Computed values

crystal	space group	method	result
RaLaBr$_4$	C2/c	r2SCAN+rVV10	EFG tensor eigenvalue V$_{zz}$ for Ra 13.6 ×10²¹ V/m²; EFG asymmetry parameter η at the Ra site 0.41; EFG tensor eigenvalue V$_{zz}$ for La -7.96 ×10²¹ V/m²; EFG asymmetry parameter η at the La site 0.06; magnitude of C$_Q$(La) 39.6 MHz; highest NQR transition frequency for La 8.49 MHz
La3Mg3Ir2Pt	P-62m	r2SCAN meta-GGA	EFG tensor eigenvalue V$_{zz}$ for La -1.45 ×10²¹ V/m²; magnitude of C$_Q$(La) 7.20 MHz; highest NQR transition frequency for La 1.53 MHz; EFG tensor eigenvalue V$_{zz}$ for Mg 0.74 ×10²¹ V/m²; EFG asymmetry parameter η at the Mg site 0.63
Zr$_3$PtO	Cmcm	r2SCAN meta-GGA	EFG tensor eigenvalue V$_{zz}$ for O -1.14 ×10²¹ V/m²; EFG asymmetry parameter η at the O site 0.15; magnitude of C$_Q$(O) 0.703 MHz; highest NQR transition frequency for O 0.210 MHz
BaAgBiSe$_3$	P2$_1$/m	r2SCAN+rVV10	EFG tensor eigenvalue V$_{zz}$ for Bi -10.8 ×10²¹ V/m²; EFG asymmetry parameter η at the Bi site 0.10; magnitude of C$_Q$(Bi) 110 MHz; highest NQR transition frequency for Bi 18.4 MHz
RbCaNpBr$_6$	P$\bar{3}$1c	r2SCAN+U	EFG tensor eigenvalue V$_{zz}$ for Rb -0.39 ×10²¹ V/m²; EFG asymmetry parameter η at the Rb site 0.00; magnitude of C$_Q$(Rb) 1.26 MHz; highest NQR transition frequency for Rb 0.629 MHz; EFG tensor eigenvalue V$_{zz}$ for Ca 0.158 ×10²¹ V/m²; EFG asymmetry parameter η at the Ca site 0.00
Zr$_2$CuAu	Pmma	r2SCAN meta-GGA	EFG tensor eigenvalue V$_{zz}$ for Cu -1.71 ×10²¹ V/m²; EFG asymmetry parameter η at the Cu site 0.49; magnitude of C$_Q$(Cu) 9.08 MHz; highest NQR transition frequency for Cu 4.72 MHz
RbNdSnBr$_6$	P312	r2SCAN+rVV10	EFG tensor eigenvalue V$_{zz}$ for Rb 0.57 ×10²¹ V/m²; EFG asymmetry parameter η at the Rb site 0.00; magnitude of C$_Q$(Rb) 1.85 MHz; highest NQR transition frequency for Rb 0.925 MHz; EFG tensor eigenvalue V$_{zz}$ for Sn 0.143 ×10²¹ V/m²; EFG asymmetry parameter η at the Sn site 0.00
Cu$_3$Cr$_8$SnS$_{16}$	R3m	r2SCAN meta-GGA	EFG tensor eigenvalue V$_{zz}$ for Sn -0.88 ×10²¹ V/m²; EFG asymmetry parameter η at the Sn site 0.00
SrYAu$_2$Ga$_4$	Amm2	r2SCAN meta-GGA	EFG tensor eigenvalue V$_{zz}$ for Sr 3.32 ×10²¹ V/m²; EFG asymmetry parameter η at the Sr site 0.18; magnitude of C$_Q$(Sr) 24.5 MHz; highest NQR transition frequency for Sr 4.07 MHz; EFG tensor eigenvalue V$_{zz}$ for Y 2.64 ×10²¹ V/m²; EFG asymmetry parameter η at the Y site 0.47
CoNi2Ir3	C2/m	r2SCAN meta-GGA	EFG tensor eigenvalue V$_{zz}$ for Co -4.72 ×10²¹ V/m²; EFG asymmetry parameter η at the Co site 0.47; magnitude of C$_Q$(Co) 47.9 MHz; highest NQR transition frequency for Co 10.0 MHz; EFG tensor eigenvalue V$_{zz}$ for Ni 0.76 ×10²¹ V/m²; EFG asymmetry parameter η at the Ni site 0.91
BaI4	P-1	r2SCAN+rVV10	EFG tensor eigenvalue V$_{zz}$ for Ba 4.62 ×10²¹ V/m²; EFG asymmetry parameter η at the Ba site 0.67; magnitude of C$_Q$(Ba) 26.4 MHz; highest NQR transition frequency for Ba 14.1 MHz
orthorhombic perovskite CaOsO$_3$	-	r2SCAN meta-GGA	EFG tensor eigenvalue V$_{zz}$ for Ca -1.91 ×10²¹ V/m²; EFG asymmetry parameter η at the Ca site 0.17; magnitude of C$_Q$(Ca) 1.88 MHz; highest NQR transition frequency for Ca 0.403 MHz
Ba$_2$SnOF$_6$	Cc	r2SCAN meta-GGA	EFG tensor eigenvalue V$_{zz}$ for Sn -21.1 ×10²¹ V/m²; EFG asymmetry parameter η at the Sn site 0.12; EFG tensor eigenvalue V$_{zz}$ for O 10.0 ×10²¹ V/m²; EFG asymmetry parameter η at the O site 0.52; magnitude of C$_Q$(O) 6.21 MHz; highest NQR transition frequency for O 1.78 MHz
Fe$_6$AlSn	P4/mmm	r2SCAN meta-GGA	EFG tensor eigenvalue V$_{zz}$ for Al 0.09 ×10²¹ V/m²; EFG asymmetry parameter η at the Al site 0.00; magnitude of C$_Q$(Al) 0.321 MHz; highest NQR transition frequency for Al 0.096 MHz; EFG tensor eigenvalue V$_{zz}$ for Sn 1.60 ×10²¹ V/m²; EFG asymmetry parameter η at the Sn site 0.00
Ca$_2$Au$_6$Zn$_3$	R$\bar{3}$c	r2SCAN meta-GGA	EFG tensor eigenvalue V$_{zz}$ for Ca 1.08 ×10²¹ V/m²; EFG asymmetry parameter η at the Ca site 0.00; magnitude of C$_Q$(Ca) 1.07 MHz; highest NQR transition frequency for Ca 0.229 MHz; EFG tensor eigenvalue V$_{zz}$ for Zn 4.82 ×10²¹ V/m²; EFG asymmetry parameter η at the Zn site 0.82
Bi3Ru3O11	Pn-3	r2SCAN meta-GGA	EFG tensor eigenvalue V$_{zz}$ for Ru 11.6 ×10²¹ V/m²; EFG asymmetry parameter η at the Ru site 0.44; magnitude of C$_Q$(Ru) 129 MHz; highest NQR transition frequency for Ru 37.3 MHz
YNiIn	Pnma	r2SCAN meta-GGA	EFG tensor eigenvalue V$_{zz}$ for Y 3.75 ×10²¹ V/m²; EFG asymmetry parameter η at the Y site 0.15; EFG tensor eigenvalue V$_{zz}$ for Ni 4.87 ×10²¹ V/m²; EFG asymmetry parameter η at the Ni site 0.74; magnitude of C$_Q$(Ni) 19.1 MHz; highest NQR transition frequency for Ni 10.4 MHz
Y6SbTe2Se3	C2/m	r2SCAN+rVV10	EFG tensor eigenvalue V$_{zz}$ for Sb 0.52 ×10²¹ V/m²; EFG asymmetry parameter η at the Sb site 0.18; magnitude of C$_Q$(Sb) 6.80 MHz; highest NQR transition frequency for Sb 2.03 MHz; EFG tensor eigenvalue V$_{zz}$ for Te 4.40 ×10²¹ V/m²; EFG asymmetry parameter η at the Te site 0.07
Ti6Ga3Al	P21/m	r2SCAN meta-GGA	EFG tensor eigenvalue V$_{zz}$ for Al 0.86 ×10²¹ V/m²; EFG asymmetry parameter η at the Al site 0.90; magnitude of C$_Q$(Al) 3.04 MHz; highest NQR transition frequency for Al 0.817 MHz
Cs6Ho21S34Cl	C2/m	r2SCAN+rVV10	EFG tensor eigenvalue V$_{zz}$ for Cl 0.035 ×10²¹ V/m²; EFG asymmetry parameter η at the Cl site 0.47; magnitude of C$_Q$(Cl) 0.070 MHz; highest NQR transition frequency for Cl 0.036 MHz
GdCuAl	P$\bar{6}$2m	r2SCAN meta-GGA	EFG tensor eigenvalue V$_{zz}$ for Gd 3.76 ×10²¹ V/m²; EFG asymmetry parameter η at the Gd site 0.56; magnitude of C$_Q$(Gd) 116 MHz; highest NQR transition frequency for Gd 60.7 MHz; EFG tensor eigenvalue V$_{zz}$ for Al 0.76 ×10²¹ V/m²; EFG asymmetry parameter η at the Al site 0.34
CsK$_2$O	P$\bar{1}$	r2SCAN+rVV10	EFG tensor eigenvalue V$_{zz}$ for Cs 11.8 ×10²¹ V/m²; EFG asymmetry parameter η at the Cs site 0.33; magnitude of C$_Q$(Cs) 0.983 MHz; highest NQR transition frequency for Cs 0.208 MHz; EFG tensor eigenvalue V$_{zz}$ for O -0.76 ×10²¹ V/m²; EFG asymmetry parameter η at the O site 0.59
Ra$_2$SrBi$_2$	Cmc2$_1$	r2SCAN+rVV10	EFG tensor eigenvalue V$_{zz}$ for Sr 2.51 ×10²¹ V/m²; EFG asymmetry parameter η at the Sr site 0.09; magnitude of C$_Q$(Sr) 18.5 MHz; highest NQR transition frequency for Sr 3.09 MHz
Rb$_3$AgTe$_2$	R$\bar{3}$c	r2SCAN+rVV10	EFG tensor eigenvalue V$_{zz}$ for Rb 3.18 ×10²¹ V/m²; EFG asymmetry parameter η at the Rb site 0.33; magnitude of C$_Q$(Rb) 10.3 MHz; highest NQR transition frequency for Rb 5.23 MHz; EFG tensor eigenvalue V$_{zz}$ for Ag -21.2 ×10²¹ V/m²; EFG asymmetry parameter η at the Ag site 0.00
PbZnCoF$_6$	P$\bar{3}$1c	r2SCAN+U	EFG tensor eigenvalue V$_{zz}$ for Co 9.64 ×10²¹ V/m²; EFG asymmetry parameter η at the Co site 0.00; magnitude of C$_Q$(Co) 97.9 MHz; highest NQR transition frequency for Co 21.0 MHz; EFG tensor eigenvalue V$_{zz}$ for F -6.19 ×10²¹ V/m²; EFG asymmetry parameter η at the F site 0.07
SrBi$_6$O$_4$(PO$_4$)$_4$	P$\bar{1}$	r2SCAN meta-GGA	EFG tensor eigenvalue V$_{zz}$ for Sr 4.40 ×10²¹ V/m²; EFG asymmetry parameter η at the Sr site 0.77; magnitude of C$_Q$(Sr) 32.4 MHz; highest NQR transition frequency for Sr 5.13 MHz
Ba6Pd2I3Br	C2/m	r2SCAN+rVV10	EFG tensor eigenvalue V$_{zz}$ for Br 2.24 ×10²¹ V/m²; EFG asymmetry parameter η at the Br site 0.05; magnitude of C$_Q$(Br) 16.7 MHz; highest NQR transition frequency for Br 8.36 MHz
Fe$_4$NiRh$_5$	P4/mmm	r2SCAN meta-GGA	EFG tensor eigenvalue V$_{zz}$ for Ni -12.6 ×10²¹ V/m²; EFG asymmetry parameter η at the Ni site 0.00; magnitude of C$_Q$(Ni) 49.3 MHz; highest NQR transition frequency for Ni 24.7 MHz
FrICl6	R-3m	r2SCAN+rVV10	EFG tensor eigenvalue V$_{zz}$ for Fr -7.60 ×10²¹ V/m²; EFG asymmetry parameter η at the Fr site 0.00; EFG tensor eigenvalue V$_{zz}$ for I 1.46 ×10²¹ V/m²; EFG asymmetry parameter η at the I site 0.00; magnitude of C$_Q$(I) 24.4 MHz; highest NQR transition frequency for I 7.31 MHz
CaFeSbO$_5$	C2/c	r2SCAN+U	EFG tensor eigenvalue V$_{zz}$ for Sb -3.92 ×10²¹ V/m²; EFG asymmetry parameter η at the Sb site 0.44; magnitude of C$_Q$(Sb) 51.5 MHz; highest NQR transition frequency for Sb 14.9 MHz
Y$_2$Rh$_4$Ga$_3$Ge	P$\bar{4}$m2	r2SCAN meta-GGA	EFG tensor eigenvalue V$_{zz}$ for Y -0.34 ×10²¹ V/m²; EFG asymmetry parameter η at the Y site 0.29; EFG tensor eigenvalue V$_{zz}$ for Ge -1.63 ×10²¹ V/m²; EFG asymmetry parameter η at the Ge site 0.00; magnitude of C$_Q$(Ge) 7.73 MHz; highest NQR transition frequency for Ge 1.29 MHz
V$_6$CoAu	Pm$\bar{3}$	r2SCAN meta-GGA	EFG tensor eigenvalue V$_{zz}$ for V 2.01 ×10²¹ V/m²; EFG asymmetry parameter η at the V site 0.61; magnitude of C$_Q$(V) 2.53 MHz; highest NQR transition frequency for V 0.521 MHz; EFG tensor eigenvalue V$_{zz}$ for Co -0.71 ×10²¹ V/m²; EFG asymmetry parameter η at the Co site 0.00